r2SCAN predicts that Ga₃Al₂P₂Sb₃ (space group R3m, No. 160) has a unit cell volume (hexagonal axes) of 759.6 Å³ and a number of formula units Z of 3.
PBE gives CaH₂ (space group Fm-3m, No. 225) a unit cell volume of 160.2 Å³ and a number of formula units Z of 4.